DFT results

At the r2SCAN level, Ga1 Ni5 Si1 (No. 123) shows a formation enthalpy of -0.32 eV atom⁻¹.
According to r²SCAN+rVV10, La4 P1 Sb2 Se1 (No. 10) has a mean Bader charge on lanthanum atoms of 1.61 e, a mean Bader charge on antimony atoms of -1.62 e, a mean Bader charge on phosphorus atoms of -1.81 e and a mean Bader charge on selenium atoms of -1.42 e.
At the r2SCAN level, Hf2 Nb2 Pd1 (No. 139) shows a Fermi-level DOS projected onto Hf 5d orbitals (per eV per Hf atom) of 0.70, a Fermi-level DOS projected onto Nb 4d orbitals (per eV per Nb atom) of 0.95 and a Fermi-level DOS projected onto Pd 4d orbitals (per eV per Pd atom) of 0.15.
At the r²SCAN+SOC level, Ca2Sb2O5 (Pnma) shows a spin splitting ΔEVB of 0.00 meV, a k-linear spin-splitting coefficient of the valence band of 0.00 eV Å, a spin-orbit-induced spin splitting in the conduction band of 0.00 meV and a k-linear conduction-band spin-splitting coefficient of 0.00 eV Å.